We ran r²SCAN on monoclinic Ca3Mg7Ga4 (C2/m) and found that its resistivity times mean free path along worst axis is 27.5 ×10⁻¹⁶ Ω m². When tetragonal SmOsSi3 (I4mm) is calculated with r²SCAN, the elastic constant (C11) is 213 GPa, the elastic constant (C12) is 77.0 GPa, the elastic constant (C13) is 94.1 GPa, the elastic constant (C33) is 238 GPa, the elastic constant (C44) is 67.3 GPa and the elastic constant (C66) is 66.7 GPa. We ran r²SCAN on monoclinic CaAgPdF6 (C2/c) and found that its gap slope with pressure is -77.3 meV/GPa, its calculated gap slope with log volume is 2.55 eV, its calculated least direct gap slope with log volume is 2.51 eV, its log moment slope with log volume is -0.30 and its hydrostatic bulk modulus is 33.0 GPa. We ran r²SCAN+rVV10 on tetragonal Y10S19 (P4_2/n) and found that its shear modulus is 52 GPa and its Young's modulus is 132 GPa. When the (001) surface of AlNbO4 (P2/c) (4.9 Å film) is calculated with r²SCAN, the surface electron affinity is 4.12 eV. When tetragonal Sr3FeSbO7 (I4mm) is calculated with r²SCAN+U, the bulk over shear modulus is 1.72, the longitudinal sound speed is 6.17 km/s, the transverse sound speed is 3.53 km/s, the mean sound speed is 3.92 km/s, the Debye temperature is 488 K and the minimum lattice thermal conductivity is 1.3 W/(m K). When tetragonal CsMg4PAs2 (P4/mmm) (+2% biaxial strain in the (100) plane) is calculated with MACE-MPA-0 (machine-learned potential) (remark: without LO-TO splitting), the highest zone-center phonon is 281 cm-1. We ran r²SCAN+rVV10 with HSE06 band edges on the Mo vacancy (V_Mo) in hexagonal MoTe2 (P-6m2) (site 2g at 0 0 0.25) (remark: further charges may be stable) and found that its zero phonon line (hole capture at charge -1) is 0.70 eV, its relaxation energy (hole capture at charge -1) is 0.10 eV, its mean phonon energy (hole capture at charge -1) is 12 meV, its lower bound on the Huang Rhys factor (hole capture at charge -1) is 8.5, its classical barrier to nonradiative capture (hole capture at charge -1) is 0.91 eV and its emission peak if radiative (hole capture at charge -1) is 0.60 eV. When tetragonal BaTa5O8 (P4/m) is calculated with r²SCAN, the field gradient Vzz (Ba) is 6.22 ×10²¹ V/m², the field gradient's asymmetry (Ba) is 0.00, the quadrupole coupling size (Ba) is 35.5 MHz and the highest NQR line (Ba) is 17.8 MHz. We ran r²SCAN on monoclinic Sr2CaSn2 (C2/m) and found that its formation energy is -0.71 eV/atom. When MAX-phase Mo2GaC (+2% biaxial strain in the (0001) plane) is calculated with TASK, the density of states within about 0.2 eV of the Fermi level is 0.509 states/eV per atom. We ran r²SCAN on rhombohedral KPdF6 (R-3m) and found that its unscreened plasma energy of free electrons is 0.88 eV, its least unscreened plasma energy over polarisations is 0.74 eV, its lowest plasmon is 0.68 eV, its width of clear window above plasmon is 0.22 eV, its sunlight absorbed by an opaque piece is 88 % and its daylight through a 10 nm film is 95 %. When a (110) slab of alpha-Mg2SiO4 (terminated by 2 O over SiO) is calculated with r²SCAN, the surface energy is 1.97 J/m2. When paraelectric SbSI (Pnma) is calculated with r²SCAN+rVV10, the energy above hull is 0.0 meV/atom, the cohesive energy is 2.82 eV/atom, the density is 5.17 g/cm³ and the formation energy with spin-orbit coupling is -0.366 eV/atom. When it is measured, the density is 5.33 g/cm³ (308 K, X-ray). When SbSI (phase not stated) is measured, the formation enthalpy is -25.4 kcal/mol (vapour pressure measurement). When orthorhombic AgZn6In (Pmm2) is calculated with r²SCAN, the colour CIELAB (L*) is 93, the colour CIELAB (a*) is -1, the colour CIELAB (b*) is -1 and the colour CIELAB (C*) is 1. We ran HSE06 + SOC on holes in NaAlH4 (I41/a) and found that its Seebeck coefficient at 600 K (doping 1e+18 per cm³) is 818 μV/K, its Seebeck coefficient at 600 K (doping 1e+19 per cm³) is 620 μV/K, its Seebeck coefficient at 600 K (doping 1e+20 per cm³) is 422 μV/K and its Seebeck coefficient at 600 K (doping 1e+21 per cm³) is 224 μV/K.